Calculated properties

According to HSE06+D3, carbon disulphide (P4_2/mnm) has a volume of the unit cell (Z = 2) of 186.1 Å³. According to HSE06+D3(BJ), C18H12N2O2 (P-1) has a volume of the unit cell of 325.8 Å³ and a number of formula units Z of 1. At the DFT (PBEsol) level, OSeSi (I2_12_12_1) shows a volume of the unit cell of 244.7 Å³ and a number of atoms in the cell of 12. At the PET-MAD-S 1.6 (machine-learned potential) level, Ag2AlLaPb (I4_1/amd) shows a volume of the unit cell (40 atoms) of 933.6 Å³. At the DFT (PBEsol) level, Cd4Ni3 (I4/mmm) shows a volume of the unit cell (14 atoms) of 214.4 Å³. At the MACE-MPA-0 (machine-learned potential) level, Cd2HgS2Se (Cm) shows a volume of the unit cell (Z = 2) of 333.8 Å³ and a volume per atom of 27.81 Å³. According to DFT (r2SCAN), Ba4LaO12Zr3 (Im-3m) has a volume of the unit cell (40 atoms) of 638.4 Å³ and a volume per atom of 15.96 Å³. At the PET-OMat-S (machine-learned potential) level, TiGeO4 (P2/c) shows a volume of the unit cell of 120.4 Å³ and a number of formula units Z of 2.